## Sr2PtGa (space group No. 160)
r2SCAN results
magnetic moment per atom: 0.00 μB per atom

## Ce2OsIr3Si4 (space group P-4m2)
PBE results
shear modulus: 106 GPa
E-modulus: 260 GPa

## Sb2SiO5 (space group No. 14)
r2SCAN results
density: 4.48 g/cm³
cohesive energy: 4.97 eV per atom

## La2CuAlO6 (space group No. 148)
HSE06 results
largest atom-resolved magnetic moment: 1.13 Bohr magnetons
volume magnetization μ_0M: 0.00 T
energy change from FM to the most stable non-FM ordering: -11 meV per magnetic atom

## InAlO3 (space group No. 160), ε_[0001] = +0.8%, uniaxial
SevenNet-l3i5+D3(BJ) (machine-learned potential) results
remark: without LO-TO splitting
top zone-centre optical mode: 634 cm-1

## B2TeSe4 (space group No. 87)
HSE06 results
calculated VBM–CBM gap: 1.77 eV

## ZrPt3 (space group P63/mmc), on the lattice of ZrNi3
PBE results
calculated VBM–CBM gap: 0.00 eV

## TiGeO4 (space group No. 13)
PBEsol results
formation energy from the elements: -2.41 eV per atom

## Y3Ag3Sn2Se8 (space group R-3m), compare: mixture
PBE results
V_atom (PBE): 25.33 Å³/atom
GGA-PBE formation energy E_form: -0.987 eV per atom

## cubic sodium tungsten bronze (NaWO3)
r2SCAN+rVV10 results
formation energy from the elements: -2.32 eV per atom

## RuAl2 (space group I4/mmm)
MACE-MPA-0 (machine-learned potential) results
formation energy from the elements: -0.69 eV per atom

## Rb2Eu2OTe2 (space group I4/mmm)
HSE06 results
calculated direct band gap: 1.76 eV
density: 5.21 g/cm³